When Bi$_4$FeAl$_7$O$_{18}$ in P2 is calculated with r2SCAN+U shifted to the HSE06 gap, the RI (long-wavelength limit) is 1.97, the high-frequency dielectric constant is 3.87, the real refractive index (589 nm) is 2.01, the birefringence Δn at long wavelengths is 0.024, the 589 nm birefringence is 0.023 and the Abbe's number is 30.
We ran PBEsol+DMFT on 2H-MoTe2 in P63/mmc (-1% uniaxial strain along [0001]) and found that its largest lasting magnetic moment of any d shell in the paramagnetic regime is 0.000 Bohr magnetons and its highest instantaneous on-site magnetic moment of the d electrons is 1.786 Bohr magnetons.
When Ru in P6$_3$/mmc is calculated with r²SCAN, the phonon cutoff energy is 32 meV.
We ran r²SCAN on Ni$_3$Ga$_2$S$_2$ in R-3m and found that its V$_{zz}$ at the Ni nucleus is 2.87 ×10²¹ V/m², its electric field gradient asymmetry η at the nickel nucleus is 0.08, its modulus of the nickel nuclear quadrupole coupling e²Qq/h is 11.2 MHz, its Ni NQR frequency ν$_{NQR}$ (highest line) is 5.62 MHz, its V$_{zz}$ at the S nucleus is -2.24 ×10²¹ V/m² and its electric field gradient asymmetry η at the sulfur nucleus is 0.00.
When a film of Sn$_3$Pt on Al$_2$O$_3$ is calculated with r2SCAN with HSE06 band edges (remark: a learned potential made the glass; doubtful), the barrier height Φ$_{Bp}$ is 4.068 eV.
When amorphous Sn56Si20Mg19Ga5 oxide is calculated with r2SCAN+rVV10 (remark: a learned potential made the glass), the high-frequency dielectric constant is 3.61 and the ε$_s$ is 12.4.
When VFePdPt in I-4m2 is calculated with r²SCAN, the ε$_2$ at 0.5 eV excluding the intraband (Drude) term is 67, the ε$_2$ at 0.75 eV excluding the intraband (Drude) term is 37, the ε$_2$ at 1 eV excluding the intraband (Drude) term is 32, the ε$_2$ at 1.25 eV excluding the intraband (Drude) term is 38, the ε$_2$ at 1.5 eV excluding the intraband (Drude) term is 40 and the ε$_2$ at 2 eV excluding the intraband (Drude) term is 31.
We ran r²SCAN on Ca$_3$RhN$_3$ in Cmcm and found that its energy width ΔE of the hyperbolic window is 0.14 eV and its average imaginary part of the interband relative permittivity (800–2500 nm) is 2.8.
We ran r2SCAN+rVV10 on a film of TiSi(110) (Pnma) on TiGa$_3$(101) (I4/mmm) and found that its interface separation energy is 2.90 J/m2, its shortest nearest-neighbour distance across the interface is 2.42 Å and its Φ(TiSi) − Φ(TiGa$_3$) is -0.454 eV.
We ran r2SCAN+SOC on hole transport in Sb$_2$Se$_3$ in R-3c (remark: The undoped crystal's own electrons and holes change the coefficient by 10 μV/K or more up to 10¹⁸ per cm³ at 300 K, up to 10¹⁹ at 600 K and up to 10²⁰ at 900 K, and the second set's often at heavier doping and lower temperature too. Those values, of which some even have their sign reversed, hang on the gap, and on giving electrons and holes the same relaxation time. r2SCAN usually makes a gap too narrow. HSE06 gives these bands a gap of 0.30 eV) and found that its (PF/τ)_max (300 K) is 3.9 ×10¹⁰ W/(m K² s), its (PF/τ)_max (600 K) is 7.5 ×10¹⁰ W/(m K² s) and its (PF/τ)_max (900 K) is 9.7 ×10¹⁰ W/(m K² s).
When Mg$_2$PdAu$_6$ in C2/m is calculated with r²SCAN, the ε$_2$ at 3 eV excluding the intraband (Drude) term is 8.3 and the ε$_2$ at 5 eV excluding the intraband (Drude) term is 4.8.
When CuSeO3 in Pbca is calculated with r²SCAN, the hole effective mass along the c axis is 7.3 m_0 and the a-axis hole effective mass is 12 m_0.
When Rb$_2$HgPuCl$_6$ in P-1 is calculated with r2SCAN+rVV10, the density-of-states mass of conduction electrons is 7.5 m_0, the electron effective density of states (Nc) at 300 K is 5.1e+20 cm^-3, the gap to the next-higher conduction band in the same spin channel is 0.23 eV, the ΔE from CBM to opposite-spin CBM is 1.14 eV, the hole effective mass m$_p$* is 2.4 m_0 and the effective hole mass for density of states calculations is 1.6 m_0.
We ran r2SCAN+U on Mg$_2$MnVO$_6$ in P1 and found that its 45 component of the elastic stiffness tensor in Voigt notation is 2.9 GPa, its 46 component of the elastic stiffness tensor in Voigt notation is 4.0 GPa and its 56 component of the elastic stiffness tensor in Voigt notation is -10.0 GPa.
We ran r2SCAN+rVV10 on BaInSb in P3m1 and found that its calculated minimum direct band gap is 0.76 eV.
When PbCo$_2$(HPO$_3$)$_3$ in Cm is calculated with r2SCAN+U shifted to the HSE06 gap, the RI (long-wavelength limit) is 1.78, the high-frequency dielectric constant is 3.18, the real refractive index (589 nm) is 1.81, the birefringence Δn at long wavelengths is 0.015, the 589 nm birefringence is 0.016 and the Abbe's number is 46.